{"formula": "L12 Rh3Ta", "case": "+2.25% shear strain between [110] and [001]", "xc": "PET-OMat-S (machine-learned potential)", "minimum optical phonon frequency ω_min at the Γ point (imaginary modes negative) [cm-1]": 116.4}
{"formula": "Cs2PdBi2", "sg": "Cmcm", "xc": "r2SCAN+rVV10", "shear modulus of elasticity [GPa]": 8.2, "modulus of elasticity in tension [GPa]": 21.2, "Poisson's ratio ν": 0.29, "theoretical density [g/cm3]": 6.58, "modulus of hydrostatic compression [GPa]": 16.5, "universal anisotropy index A^U": 0.58}